DFT results

At the r²SCAN level, BaGeTeO6 (space group P-31c) (at 300 K) shows a frequency below which heat is carried in 100 nm grains (50%) of 85 cm-1 and a frequency below which heat is carried in 100 nm grains (90%) of 297 cm-1.

At the r²SCAN+rVV10 level, Ba$_{3}$Se$_{2}$S (space group Immm, no. 71) (temp. 600 K) shows a frequency below which heat is carried in 100 nm grains (50%) of 54 cm-1 and a frequency below which heat is carried in 100 nm grains (90%) of 95 cm-1.

At the r²SCAN+rVV10 level, Rb6OTe2 (space group P-3m1) (at 300 K) shows a frequency below which heat is carried in 100 nm grains (50%) of 34 cm-1 and a frequency below which heat is carried in 100 nm grains (90%) of 82 cm-1.

At the r²SCAN+rVV10 level, MgTe (space group P63/m) (at 300 K) shows a frequency below which heat is carried in 100 nm grains (50%) of 38 cm-1 and a frequency below which heat is carried in 100 nm grains (90%) of 108 cm-1.

According to r²SCAN+U, Ba$_{3}$Ta$_{2}$VO$_{9}$ (space group P$\bar{3}$m1, no. 164) (temp. 300 K) has a frequency below which heat is carried in 100 nm grains (50%) of 99 cm-1 and a frequency below which heat is carried in 100 nm grains (90%) of 325 cm-1.

At the r²SCAN+U level, ZnFeSi$_{2}$O$_{6}$ (space group C2/c, no. 15) (temp. 600 K) shows a frequency below which heat is carried in 100 nm grains (50%) of 85 cm-1 and a frequency below which heat is carried in 100 nm grains (90%) of 664 cm-1.

At the r²SCAN level, Ca2TeF2 (space group I4/mmm) (at 600 K) shows a frequency below which heat is carried in 100 nm grains (50%) of 82 cm-1 and a frequency below which heat is carried in 100 nm grains (90%) of 277 cm-1.

At the r²SCAN+U level, NaFeO2 (space group Pna21) (at 300 K) shows a frequency below which heat is carried in 100 nm grains (50%) of 84 cm-1 and a frequency below which heat is carried in 100 nm grains (90%) of 197 cm-1.